## Sr6Ni4Ga2O17 [P-1], element: O, temperature: 1200, vacancies: 2
PET-MAD corrected by r2SCAN+U, by classical dynamics results
log10 of O's tracer diffusion coefficient (or its upper limit) at 1200 K with 2% of its sites empty, in dynamics under a potential corrected by DFT: -5.89 cm²/s
log ionic conductivity of O (or its upper limit) at 1200 K with 2% of its sites empty: -0.25 log₁₀ of S/cm
activation energy of O's diffusion with 2% of its sites empty, in dynamics under a potential corrected by DFT: 0.12 eV

## Ra3La4O9 [R3], element: O, temperature: 1200, vacancies: 2
PET-MAD corrected by r2SCAN, by classical dynamics results
remark: an upper limit
log10 of O's tracer diffusion coefficient (or its upper limit) at 1200 K with 2% of its sites empty, in dynamics under a potential corrected by DFT: -6.18 cm²/s
log ionic conductivity of O (or its upper limit) at 1200 K with 2% of its sites empty: -0.83 log₁₀ of S/cm